When Na5ClF4 [C2/m] is calculated with r2SCAN meta-GGA, the CBM effective mass is 0.54 m₀.
When a (100)-oriented orthorhombic Sr2Ga2S5 surface [Pbca] (a half layer of Sr2S2 termination above Ga, S, S, Ga, S, Sr2S2, S, Ga, S, S, Ga, Sr2S2 and Ga) is calculated with r2SCAN meta-GGA, the perpendicular relaxation of the outermost sulfur atoms away from the slab's central plane is 0.01 Å and the perpendicular relaxation of the outermost strontium atoms away from the slab's central plane is -0.17 Å.
When holes in Bi2Te3 [R3m] is calculated with r2SCAN+SOC (remark: The undoped crystal's own electrons and holes change the coefficient by 10 μV/K or more up to 10¹⁸ per cm³ at 300 K, up to 10²⁰ at 600 K and up to 10²⁰ at 900 K, and the second set's often at heavier doping and lower temperature too. Those values, of which some even have their sign reversed, hang on the gap, and on giving electrons and holes the same relaxation time. r2SCAN usually makes a gap too narrow. HSE06 gives these bands a gap of 0.25 eV), the S (300 K, doping 1e+18 cm⁻³) is 312 uV/K, the S (300 K, doping 1e+19 cm⁻³) is 352 uV/K, the S (300 K, doping 1e+20 cm⁻³) is 167 uV/K and the S (300 K, doping 1e+21 cm⁻³) is 76 uV/K.
When rhombohedral RhCu5 [R32] is calculated with MACE-MPA-0 (machine-learned potential) (remark: without LO-TO splitting), the top zone-centre optical mode is 239 cm-1.
When tetragonal TiPt5Zn2 [I4/mmm] is calculated with r2SCAN meta-GGA, the electric field gradient Vzz at Ti is -1.43 ×10²¹ V/m², the electric field gradient asymmetry η at the titanium nucleus is 0.00, the abs(CQ) for Ti is 8.57 MHz, the frequency of the uppermost Ti NQR line is 1.84 MHz, the electric field gradient Vzz at Zn is -2.12 ×10²¹ V/m² and the electric field gradient asymmetry η at the zinc nucleus is 0.00.
When orthorhombic InGa2P3 [Imm2] is calculated with DD-r2SCANH with spin-orbit coupling, the excess of the smallest direct bandgap over the fundamental bandgap at the DD-r2SCANH level is 0.05 eV.
We ran HSE06 hybrid DFT on BiNiV2O8 [P-3m1] and found that its magnitude of the largest Ni magnetic moment within atomic spheres is 1.77 Bohr magnetons and its magnitude of the largest O magnetic moment within atomic spheres is 0.15 Bohr magnetons.
When a-La0.58Si0.36Y0.06O1.68 is calculated with r2SCAN meta-GGA (remark: a learned potential made the glass), the form. energy is -3.468 eV per atom.
We ran r2SCAN meta-GGA on tetragonal SrPd3Ga4 [P4/mmm] and found that its unscreened Drude plasma energy is 6.03 eV, its minimum unscreened ħω_p over polarizations is 4.00 eV, its lowest plasmon frequency is 12.53 eV, its LSPR quality factor −ε′/ε″ (λ = 633 nm) is 1.1, its solar energy absorption of an opaque layer is 26 % and its fraction of daylight transmitted by a 10-nm-thick film is 31 %.
When rhombohedral Na3Y3PaS8 [R-3m] is calculated with r2SCAN meta-GGA, the mn* parallel to the (001) plane is 0.99 m₀ and the electron effective mass along [001] is 1.0 m₀.
When orthorhombic MgCd2Se2Te [Imm2] (at the lattice parameters of MgZn2Se2Te) is calculated with r2SCAN0, the calculated lowest direct bandgap is 3.325 eV.
When hole transport in orthorhombic CsBaPS4 [Pnma] is calculated with HSE06+SOC, the maximum power factor divided by relaxation time at 300 K is 12 ×10¹⁰ W/(m K² s), the maximum power factor divided by relaxation time at 600 K is 19 ×10¹⁰ W/(m K² s) and the maximum power factor divided by relaxation time at 900 K is 23 ×10¹⁰ W/(m K² s).
We ran r2SCAN shifted to the HSE06 gap on tetragonal BaNd2In2O7 [P42/mnm] and found that its long-wavelength limit of the optical refractive index n∞ is 2.01, its ε∞ is 4.03, its refractive index at a wavelength of 589 nm is 2.05, its birefringence in the long-wavelength limit is 0.015, its refractive-index anisotropy at 589 nm is 0.016 and its Vd is 34.
When GaAs/GaAs0.9375Sb0.0625 on AlAs0.875P0.125(001) is calculated with HSE06+SOC, the conduction band step from GaAs to GaAs0.9375Sb0.0625 is -0.0558 eV, the valence band step from GaAs0.9375Sb0.0625 to GaAs is -0.116 eV, the calculated energy gap of GaAs is 1.31 eV and the calculated energy gap of GaAs0.9375Sb0.0625 is 1.14 eV.
When orthorhombic VCoNi2 [Amm2] is calculated with r2SCAN meta-GGA, the average Bader volume of V is 9.1 Å³, the average Bader volume of Co is 11.4 Å³ and the average Bader volume of Ni is 11.5 Å³.
We ran r2SCAN meta-GGA on tetragonal LaY2O4I [P4/mmm] and found that its ρ is 5.500 g/cm³, its avg. NN distance rNN is 2.417 Å, its a-axis length is 4.024 Å, its c lattice constant is 9.466 Å and its mean bond length between the Y site and its 4 nearest neighbours is 2.187 Å.